Computed values

a tetragonal FePd(100)/cubic ZnS(110) junction was studied in r2SCAN+rVV10 (remark: this method failed a lab check: work of separation), where its work of separation equals 1.58 J/m².
Within r2SCAN+rVV10, a fcc Al(111)/cubic MgAl2O4(111) junction, fit 3 (remark: this method failed a lab check: work of separation) is found to have a work of separation of 2.58 J/m².
Pnma YF3(010) on Fm-3m SrS(100) was studied in r2SCAN+rVV10, where its work of separation equals 0.49 J/m², its shortest distance across equals 2.50 Å and its interface dipole equals 0.12 eV.
P3121 BiPO4(0001) on R3m Sb2TeSe2(0001) was studied in r2SCAN+rVV10, where its work of separation equals 0.30 J/m² and its shortest distance across equals 2.90 Å.
Within r2SCAN+rVV10, an orthorhombic Y4C5(010)/hexagonal BN(0001) junction, fit 2 (remark: this method failed a lab check: work of separation) is found to have a work of separation of 0.613 J/m².
Within r2SCAN+rVV10, P63/mmc Tb(0001) on Fm-3m TaN(100) is found to have a work of separation of 2.93 J/m², a shortest distance across of 2.25 Å and a contact potential of 0.278 eV.
Within r2SCAN+rVV10, a fcc Au(111)/cubic CeO2(111) junction (remark: this method failed a lab check: work of separation) is found to have a work of separation of 0.788 J/m².
a hexagonal BaNiO3(11-20)/cubic PbTe(110) junction was studied in r2SCAN+rVV10, where its work of separation equals 0.75 J/m², its shortest distance across equals 2.38 Å and its interface dipole equals -0.39 eV.
Within r2SCAN+rVV10, R32 Ni3Se2(10-11) on Pbca PdSe2(001) (remark: this method failed a lab check: work of separation) is found to have a work of separation of 0.92 J/m².
Within r2SCAN+rVV10, Fm-3m Al(100) on P42/mnm GeO2(100) (remark: this method failed a lab check: work of separation) is found to have a work of separation of 3.13 J/m².
Within r2SCAN+rVV10, Mg(0001) on a TiN(001) substrate is found to have a work of separation of 1.08 J/m², a work of adhesion (at most twice the metal's surface energy) of 1.08 J/m², a contact angle of 51.3 degrees and a spacing of 2.41 Å.
a tetragonal MoO2(100)/cubic ZnS(110) junction was studied in r2SCAN+rVV10 (remark: this method failed a lab check: work of separation), where its work of separation equals 0.194 J/m².
a cubic ZrN(100)/hexagonal La(0001) junction was studied in r2SCAN+rVV10, where its work of separation equals 1.91 J/m², its shortest distance across equals 2.63 Å and its contact potential equals -1.13 eV.
Within r2SCAN+rVV10, a CsCl-type SmRh(110)/cubic SrO(100) junction (remark: this method failed a lab check: work of separation) is found to have a work of separation of 0.87 J/m².
a rhombohedral Ni3Se2(10-11)/hexagonal TaB2(10-11) junction was studied in r2SCAN+rVV10, where its work of separation equals 1.67 J/m², its shortest distance across equals 1.98 Å and its contact potential equals 0.126 eV.
Within r2SCAN+rVV10, a rhombohedral MgCN2(01-12)/trigonal La2O2Se(01-11) junction is found to have a work of separation of 0.62 J/m², a shortest distance across of 2.05 Å and an interface dipole of 0.20 eV.
a cubic CsH(100)/scheelite CaWO4(001) junction was studied in r2SCAN+rVV10, where its work of separation equals 0.28 J/m², its shortest distance across equals 2.20 Å and its interface dipole equals -1.15 eV.
Within r2SCAN+rVV10, a hexagonal LaGa2(0001)/hexagonal Ti5Si3(0001) junction is found to have a work of separation of 3.36 J/m², a shortest distance across of 2.56 Å and a contact potential of 1.42 eV.
Within r2SCAN+rVV10, a fcc Al(111)/zinc-blende ZnTe(110) junction (remark: this method failed a lab check: work of separation) is found to have a work of separation of 0.477 J/m².
Within r2SCAN+rVV10, a cubic Nb3Pt(100)/orthorhombic antiperovskite Ba3GeO(010) junction (remark: this method failed a lab check: work of separation) is found to have a work of separation of 2.01 J/m².
an orthorhombic CaAg(001)/cubic NaF(100) junction was studied in r2SCAN+rVV10 (remark: this method failed a lab check: work of separation), where its work of separation equals 0.440 J/m².
Within r2SCAN+rVV10, a hexagonal Tm(0001)/rhombohedral AgScO2(01-12) junction (remark: this method failed a lab check: work of separation) is found to have a work of separation of 3.80 J/m².
a rhombohedral LaCuO2(01-12)/tetragonal Cu2CdGeSe4(001) junction was studied in r2SCAN+rVV10, where its work of separation equals 0.72 J/m², its shortest distance across equals 1.98 Å and its interface dipole equals -0.89 eV.
Within r2SCAN+rVV10, a fcc Al(111)/rhombohedral YOF(0001) junction (remark: this method failed a lab check: work of separation) is found to have a work of separation of 0.35 J/m².
a trigonal MgI2(0001)/tetragonal GeO2(100) junction was studied in r2SCAN+rVV10, where its work of separation equals 0.194 J/m², its shortest distance across equals 3.26 Å and its interface dipole equals -0.140 eV.
Within r2SCAN+rVV10, a trigonal CaCd2P2(10-11)/tetragonal CuInS2(101) junction is found to have a work of separation of 0.610 J/m², a shortest distance across of 2.25 Å and an interface dipole of -0.791 eV.
Within r2SCAN+rVV10, a tetragonal Nb5Si3(110)/orthorhombic BaGeO3(001) junction (remark: this method failed a lab check: work of separation) is found to have a work of separation of 1.21 J/m².
a cubic ZnS(100)/tetragonal HfO2(100) junction was studied in r2SCAN+rVV10, where its work of separation equals 1.24 J/m², its shortest distance across equals 1.95 Å and its interface dipole equals 1.09 eV.
Os(0001) on a W2C(101) substrate was studied in r2SCAN+rVV10, where its work of separation equals 4.68 J/m², its work of adhesion (at most twice the metal's surface energy) equals 4.68 J/m², its contact angle equals 73.4 degrees and its spacing equals 2.07 Å.
Within r2SCAN+rVV10, a tetragonal MoO2(100)/cubic CdSe(110) junction (remark: this method failed a lab check: work of separation) is found to have a work of separation of 0.594 J/m².
a perovskite NdScO3(001)/tetragonal CuInS2(110) junction, fit 2 was studied in r2SCAN+rVV10, where its work of separation equals 1.12 J/m², its shortest distance across equals 2.13 Å and its interface dipole equals -0.493 eV.
Pb(111) on a tetragonal zirconia-type HfO2(101) substrate was studied in r2SCAN+rVV10 (remark: this method failed a lab check: a work of adhesion's change between two substrates), where its work of separation equals 0.44 J/m², its work of adhesion (at most twice the metal's surface energy) equals 0.44 J/m² and its contact angle equals 93 degrees.